Computed values

orthorhombic Zn7P10 (Fdd2, no. 43) | r²SCAN + SOC | intrinsic c-axis thermopower at 900 K -727 uV/K
trigonal copper(I) phosphate (P-3m1, no. 164) | r²SCAN + SOC (remark: The undoped crystal's own electrons and holes change the coefficient by 10 μV/K or more up to 10¹⁹ per cm³ at 600 K and up to 10²⁰ at 900 K, and the second set's often at heavier doping and lower temperature too. Those values, of which some even have their sign reversed, hang on the gap, and on giving electrons and holes the same relaxation time. r2SCAN usually makes a gap too narrow. HSE06 gives these bands a gap of 1.96 eV) | undoped Seebeck coefficient at 600 K -474 uV/K | undoped Seebeck coefficient at 900 K -348 uV/K
tetragonal CuAg2PS4 (I-4, no. 82) | r²SCAN + SOC | undoped Seebeck coefficient at 900 K -589 uV/K
monoclinic Sn2K2S5 (C2/c, no. 15) | r²SCAN + SOC | Seebeck coefficient along the most conductive principal axis at 900 K without doping -667 uV/K | Seebeck coeff. (intrinsic, 2nd most conductive direction, 900 K) -686 uV/K | Seebeck coefficient α without doping (third most conductive axis, T = 900 K) -678 uV/K
tetragonal ordered Sr0.2Ca0.8Te (I4/mmm, no. 139) | HSE06 + SOC | undoped a-axis Seebeck coefficient at 900 K -288 uV/K
orthorhombic CaGe3S4 (Cmcm, no. 63) | r²SCAN + SOC (remark: The undoped crystal's own electrons and holes change the coefficient by 10 μV/K or more up to 10¹⁸ per cm³ at 900 K, and the second set's often at heavier doping and lower temperature too. Those values hang on the gap, and on giving electrons and holes the same relaxation time. r2SCAN usually makes a gap too narrow. HSE06 gives these bands a gap of 1.10 eV) | undoped Seebeck coefficient at 600 K 114 uV/K | undoped Seebeck coefficient at 900 K 70 uV/K
orthorhombic IrLuSi (Pnma, no. 62) | r²SCAN + SOC (remark: The undoped crystal's own electrons and holes change the coefficient by 10 μV/K or more up to 10²¹ per cm³ at 300 K, up to 10²¹ at 600 K and up to 10²¹ at 900 K, and the second set's often at heavier doping and lower temperature too. Those values, of which some even have their sign reversed, hang on the overlap, and on giving electrons and holes the same relaxation time. HSE06 gives these bands no gap) | undoped Seebeck coefficient at room temperature -5 uV/K | undoped Seebeck coefficient at 600 K -10 uV/K | undoped Seebeck coefficient at 900 K -12 uV/K
monoclinic CdAg2SiSe3S (Cm, no. 8) | HSE06 + SOC | undoped Seebeck coefficient at 900 K -593 uV/K
orthorhombic RhTaGe (Pnma, no. 62) | HSE06 + SOC | undoped a-axis Seebeck coefficient at room temperature 26 uV/K | undoped a-axis Seebeck coefficient at 600 K 27 uV/K | undoped a-axis Seebeck coefficient at 900 K 23 uV/K | intrinsic Sbb(300 K) 10 uV/K | intrinsic Sbb(600 K) 5 uV/K | intrinsic Sbb(900 K) -1 uV/K
rhombohedral InZn4As3 (R-3m, no. 166) | r²SCAN + SOC (remark: The undoped crystal's own electrons and holes change the coefficient by 10 μV/K or more up to 10²¹ per cm³ at 300 K, up to 10²¹ at 600 K and up to 10²¹ at 900 K, and the second set's often at heavier doping and lower temperature too. Those values, of which some even have their sign reversed, hang on the overlap, and on giving electrons and holes the same relaxation time. r2SCAN can close a real gap. HSE06 gives these bands no gap) | undoped a-axis Seebeck coefficient at room temperature -8 uV/K | undoped a-axis Seebeck coefficient at 600 K -16 uV/K | undoped a-axis Seebeck coefficient at 900 K -24 uV/K | intrinsic c-axis thermopower at room temperature -4 uV/K | intrinsic c-axis thermopower at 600 K -7 uV/K | intrinsic c-axis thermopower at 900 K -10 uV/K
tetradymite (Bi2Te2S) | r²SCAN + SOC (remark: The undoped crystal's own electrons and holes change the coefficient by 10 μV/K or more up to 10¹⁸ per cm³ at 300 K, up to 10¹⁹ at 600 K and up to 10²⁰ at 900 K, and the second set's often at heavier doping and lower temperature too. Those values, of which some even have their sign reversed, hang on the gap, and on giving electrons and holes the same relaxation time. r2SCAN usually makes a gap too narrow. HSE06 gives these bands a gap of 0.18 eV) | undoped a-axis Seebeck coefficient at room temperature -176 uV/K | intrinsic c-axis thermopower at room temperature 168 uV/K | intrinsic c-axis thermopower at 600 K 217 uV/K | intrinsic c-axis thermopower at 900 K 239 uV/K
orthorhombic Ba2Ge (Pnma, no. 62) | r²SCAN + SOC (remark: The undoped crystal's own electrons and holes change the coefficient by 10 μV/K or more up to 10¹⁸ per cm³ at 300 K, up to 10¹⁹ at 600 K and up to 10²⁰ at 900 K, and the second set's often at heavier doping and lower temperature too. Those values, of which some even have their sign reversed, hang on the gap, and on giving electrons and holes the same relaxation time. r2SCAN usually makes a gap too narrow. HSE06 gives these bands a gap of 0.33 eV) | undoped Seebeck coefficient at room temperature -46 uV/K | undoped Seebeck coefficient at 600 K -21 uV/K
rhombohedral SiAsSe3 (R-3, no. 148) | HSE06 + SOC | undoped a-axis Seebeck coefficient at 900 K -293 uV/K | intrinsic c-axis thermopower at 900 K 436 uV/K
rhombohedral InBi3Te6 (R3m, no. 160) | r²SCAN + SOC (remark: The undoped crystal's own electrons and holes change the coefficient by 10 μV/K or more up to 10¹⁹ per cm³ at 300 K, up to 10²⁰ at 600 K and up to 10²⁰ at 900 K, and the second set's often at heavier doping and lower temperature too. Those values, of which some even have their sign reversed, hang on the gap, and on giving electrons and holes the same relaxation time. r2SCAN usually makes a gap too narrow. HSE06 gives these bands a gap of 0.03 eV) | undoped a-axis Seebeck coefficient at room temperature -62 uV/K | undoped a-axis Seebeck coefficient at 600 K -73 uV/K | undoped a-axis Seebeck coefficient at 900 K -91 uV/K | intrinsic c-axis thermopower at 600 K 33 uV/K
orthorhombic CoHfP (Pnma, no. 62) | HSE06 + SOC | undoped a-axis Seebeck coefficient at room temperature 22 uV/K | undoped a-axis Seebeck coefficient at 600 K 34 uV/K | undoped a-axis Seebeck coefficient at 900 K 22 uV/K | intrinsic Sbb(300 K) -27 uV/K | intrinsic Sbb(600 K) -34 uV/K | intrinsic Sbb(900 K) -38 uV/K
tetragonal Al2CaTe4 (P4/nbm, no. 125) | r²SCAN + SOC | undoped Seebeck coefficient at 900 K -417 uV/K
tetragonal calcium carbide (I4/mmm, no. 139) | r²SCAN + SOC | undoped a-axis Seebeck coefficient at 900 K -643 uV/K | intrinsic c-axis thermopower at 900 K -791 uV/K
triclinic ordered SnSe1.5S0.5 (P-1, no. 2) | r²SCAN + SOC (remark: The undoped crystal's own electrons and holes change the coefficient by 10 μV/K or more up to 10¹⁸ per cm³ at 600 K and up to 10¹⁹ at 900 K, and the second set's often at heavier doping and lower temperature too. Those values, of which some even have their sign reversed, hang on the gap, and on giving electrons and holes the same relaxation time. r2SCAN usually makes a gap too narrow. HSE06 gives these bands a gap of 1.06 eV) | undoped Seebeck coefficient at 600 K -382 uV/K | undoped Seebeck coefficient at 900 K -292 uV/K
orthorhombic In2Ca3P4 (Pnnm, no. 58) | HSE06 + SOC | undoped a-axis Seebeck coefficient at 900 K 584 uV/K | intrinsic Sbb(900 K) 337 uV/K | intrinsic c-axis thermopower at 900 K -674 uV/K
orthorhombic Ca4PNSe (Cmcm, no. 63) | r²SCAN + SOC | undoped Seebeck coefficient at 600 K -188 uV/K | undoped Seebeck coefficient at 900 K -138 uV/K
orthorhombic potassium trisulfide (Cmc2_1, no. 36) | r²SCAN + SOC | undoped a-axis Seebeck coefficient at 900 K -894 uV/K | intrinsic Sbb(900 K) -212 uV/K | intrinsic c-axis thermopower at 900 K -672 uV/K
orthorhombic HgAg2SiO4 (Fmm2, no. 42) | r²SCAN + SOC (remark: The undoped crystal's own electrons and holes change the coefficient by 10 μV/K or more up to 10²⁰ per cm³ at 300 K, up to 10²¹ at 600 K and up to 10²¹ at 900 K, and the second set's often at heavier doping and lower temperature too. Those values, of which some even have their sign reversed, hang on the gap, and on giving electrons and holes the same relaxation time. r2SCAN usually makes a gap too narrow. HSE06 gives these bands a gap of 1.09 eV) | undoped Seebeck coefficient at room temperature -88 uV/K | undoped Seebeck coefficient at 600 K -85 uV/K | undoped Seebeck coefficient at 900 K -90 uV/K
NbO2 (P21/c) | r²SCAN + SOC (remark: The undoped crystal's own electrons and holes change the coefficient by 10 μV/K or more up to 10¹⁹ per cm³ at 600 K and up to 10²⁰ at 900 K, and the second set's often at heavier doping and lower temperature too. Those values, of which some even have their sign reversed, hang on the gap, and on giving electrons and holes the same relaxation time. r2SCAN usually makes a gap too narrow. HSE06 gives these bands a gap of 1.16 eV) | Seebeck coefficient α without doping (third most conductive axis, T = 300 K) 109 uV/K | Seebeck coefficient α without doping (third most conductive axis, T = 600 K) 29 uV/K | Seebeck coefficient α without doping (third most conductive axis, T = 900 K) -23 uV/K
monoclinic OsSc3C4 (C2/m, no. 12) | r²SCAN + SOC (remark: The undoped crystal's own electrons and holes change the coefficient by 10 μV/K or more up to 10²¹ per cm³ at 300 K, up to 10²¹ at 600 K and up to 10²¹ at 900 K, and the second set's often at heavier doping and lower temperature too. Those values hang on the overlap, and on giving electrons and holes the same relaxation time. r2SCAN can close a real gap. HSE06 gives these bands no gap) | Seebeck coefficient along the most conductive principal axis at room temperature without doping 16 uV/K | Seebeck coefficient along the most conductive principal axis at 600 K without doping 26 uV/K | Seebeck coefficient along the most conductive principal axis at 900 K without doping 29 uV/K | Seebeck coeff. (intrinsic, 2nd most conductive direction, 300 K) 2 uV/K | Seebeck coeff. (intrinsic, 2nd most conductive direction, 600 K) 1 uV/K | Seebeck coeff. (intrinsic, 2nd most conductive direction, 900 K) -5 uV/K